According to hybrid DFT (HSE06), InGa2AlSb4 (P3m1) has a unit cell volume (8 atoms) of 244.1 Å³ and a volume per atom of 30.51 Å³. At the DFT (LDA) level, Y2SiSe (P4/mmm) shows a unit cell volume (4 atoms) of 91.65 Å³ and a volume per atom of 22.91 Å³. At the r²SCAN+rVV10 level, Mn2Ga2S5 (P-3m1) shows a conventional cell volume (Z = 1) of 177.7 Å³ and a volume per atom of 19.74 Å³. According to DFT (r2SCAN), Ni2VAl (Fm-3m) has a conventional cell volume of 189.9 Å³ and a number of atoms in the cell of 16. According to PET-OMat-S (machine-learned potential), SiSnO4 (P21/c) has a volume of the conventional unit cell (12 atoms) of 121.6 Å³. At the r²SCAN+rVV10 level, KLuPo2 (P63/mmc) shows a conventional cell volume of 290.2 Å³ and a number of formula units Z of 2. According to r²SCANh, BaAg2SiO4 (I222) has a volume of the conventional unit cell (Z = 2) of 234.1 Å³. At the DFT (r2SCAN) level, C14 Laves phase ErTc2 shows a cell volume V of 215.2 Å³ and a number of formula units Z of 4.